Simulation summary

formula & space group & functional & remark & result & experimental value \\
\hline
Zr2Zn3Al & No. 25 & r2SCAN & - & mass per unit volume 6.52 g/cm3; decomposition energy (negative if stable) 12 meV atom⁻¹; cohesion energy 3.67 eV per atom; DOS(EF) 0.46 per eV per atom & - \\
CaCu2O4 & No. 72 & r2SCAN & - & mass per unit volume 4.44 g/cm3; decomposition energy (negative if stable) 66 meV atom⁻¹; cohesion energy 4.47 eV per atom & - \\
BiSe2 & No. 12 & r2SCAN+rVV10 & - & mass per unit volume 7.30 g/cm3; decomposition energy (negative if stable) 15 meV atom⁻¹; cohesion energy 3.00 eV per atom & - \\
ScInTe3 & No. 36 & r2SCAN+rVV10 & - & mass per unit volume 5.46 g/cm3; decomposition energy (negative if stable) 18 meV atom⁻¹; cohesion energy 3.79 eV per atom & - \\
Mg4Sb2S & No. 139 & r2SCAN & - & mass per unit volume 3.713 g/cm3; average distance from each atom to its closest neighbor 2.544 angstrom; a 4.763 angstrom; lattice parameter c 14.70 angstrom; average Mg-site bond length (2 nearest neighbors) 2.523 angstrom & - \\
RuCuZn4 & Amm2 & r2SCAN & - & mass per unit volume 8.90 g/cm3; decomposition energy (negative if stable) 127 meV atom⁻¹; cohesion energy 2.71 eV per atom; DOS(EF) 0.48 per eV per atom & - \\
Bi2Te3 & No. 71 & r2SCAN+rVV10 & - & mass per unit volume 7.42 g/cm3; decomposition energy (negative if stable) 99 meV atom⁻¹; cohesion energy 2.69 eV per atom & Bi2Te3 (R-3m): cohesive energy = 2.34 eV per atom (heats of formation); Bi2Te3 (tellurobismuthite, Bi2Te2S type, R-3m): density = 7.862 g/cm³ (298 K, X-ray diffraction) \\
amorphous Zr92Ba8 oxide & - & r2SCAN+rVV10 & a learned potential made the glass & mass density ρm 5.429 g/cm3; elastic modulus (E) 119.804 GPa; ⟨CN_cation⟩ 6.615; average distance between bonded atoms 2.202 angstrom; energy of formation -3.641 eV per atom & - \\
CaYScO4 & No. 62 & r2SCAN & - & mass per unit volume 4.50 g/cm3; decomposition energy (negative if stable) 27 meV atom⁻¹; cohesion energy 6.75 eV per atom & - \\
TiO2 & No. 139 & r2SCAN+U & - & mass per unit volume 2.52 g/cm3; decomposition energy (negative if stable) 80 meV atom⁻¹ & TiO2 (tetragonal): density = 4.26 g/cm³ (colourless tetragonal form) \\
a-B10Fe84Ni6 & - & r2SCAN & a learned potential made the glass & dens. 7.57 g/cm3 & - \\
Tm2GeTe4 & No. 7 & r2SCAN+rVV10 & - & mass per unit volume 6.97 g/cm3; decomposition energy (negative if stable) 20 meV atom⁻¹ & - \\
Ba2Sr3O5 & No. 71 & r2SCAN & - & mass per unit volume 5.46 g/cm3; decomposition energy (negative if stable) 22 meV atom⁻¹; cohesion energy 5.23 eV per atom & - \\
CFN & No. 107 & HSE06+D3 & - & mass per unit volume 1.461 g/cm3; average distance from each atom to its closest neighbor 1.188 angstrom; lattice parameter c 5.431 angstrom; average distance from the F site to its first coordination shell 1.257 angstrom & - \\
amorphous Nb51Bi40Hf9 oxide & - & r2SCAN+rVV10 & a learned potential made the glass & mass density ρm 6.422 g/cm3; elastic modulus (E) 61.349 GPa; ⟨CN_cation⟩ 5.677; average distance between bonded atoms 2.117 angstrom; energy of formation -2.452 eV per atom & - \\
NaTeO3 & R3 & r2SCAN & - & mass per unit volume 5.24 g/cm3; decomposition energy (negative if stable) 104 meV atom⁻¹; cohesion energy 3.69 eV per atom & - \\